## K2Dy4Cu4S9 (space group C2/m, No. 12)
DFT-r2SCAN results
remark: 4f moments left out
magnetic moment: 0.00 μB/formula unit

## NaMoO2 (space group R-3m)
r2SCAN+U results
net magnetic moment: 0.00 μB per formula unit

## IrSiP (space group Pmn2_1, No. 31)
DFT-r2SCAN results
net magnetic moment: 0.00 μB/formula unit

## SrLa2Co (space group R3m)
DFT-r2SCAN results
remark: the magnetic order is undecided
net magnetic moment per f.u.: 0.34 μ_B

## PaNi (space group I2_13, No. 199)
DFT-r2SCAN results
total spin moment per formula unit: 0.00 μB

## Y2Mn3FeGe4 (space group C222, No. 21)
DFT-PBEsol results
remark: another spin order may be lower
magnetic moment: 7.35 μB per formula unit

## potassium hexafluoroosmate(V) (space group R-3, No. 148)
DFT-r2SCAN results
magnetic moment: 0.00 μB/formula unit

## SrGa6 (space group P4/mmm, No. 123)
DFT-r2SCAN results
total spin moment: 0.00 μB per formula unit

## Hg2OCl (space group P-1, No. 2)
r2SCAN+D4 results
magnetic moment: 0.00 μB per formula unit

## GeMoO2 (space group Cmce, No. 64)
vdW-DF-cx results
M_tot: 0.00 μB per formula unit

## Zn3Be11S13 (space group P1)
DFT-r2SCAN results
total spin moment per formula unit: 0.00 μB

## KScP2O6 (space group P63/mmc)
DFT-r2SCAN results
magnetic moment per formula unit: 0.00 μB

## TiTaNiAl5 (space group P4/mmm, No. 123)
HSE12 results
remark: another spin order may be lower
M_tot: 3.40 μB per formula unit

## orthoferrite YbFeO3 (space group Pnma)
PBE+D3 results
total spin moment: 3.64 μB/formula unit

## BeGa2S4 (space group I-42m, No. 121)
DFT-r2SCAN results
net magnetic moment per f.u.: 0.00 μ_B

## Zn2CrTa2O8 (space group P-1, No. 2)
r2SCAN+U results
total magnetic moment per formula unit: 0.00 μB

## CrNp2VO6 (space group P2_1/c, No. 14)
DFT-r2SCAN results
net moment: 7.0 μB/formula unit

## LiCu2GaTi2O8 (space group Imm2, No. 44)
r2SCAN+U results
total spin moment: 0.00 μB per formula unit

## SrMg5Ge2 (space group Immm, No. 71)
DFT (LDA) results
magnetic moment: 0.00 μB/formula unit

## Mn3CuO4 (space group Fmmm, No. 69)
WC results
remark: another spin order may be lower
magnetic moment: 10.46 μB per formula unit

## CsTlGe2Cl6 (space group R3)
r2SCAN+rVV10 results
net magnetic moment: 0.00 μB/formula unit

## Mo3Fe3Ga2C2 (space group P-4m2, No. 115)
RPBE results
remark: another spin order may be lower
net moment: 5.13 μB/formula unit

## trizinc bis(orthophosphate) (space group P-1, No. 2)
DFT-PBEsol results
magnetic moment: 0.00 μB/formula unit

## LiTaO2 (space group P6_3/mmc, No. 194)
r2SCANh results
magnetic moment: 0.00 μB per formula unit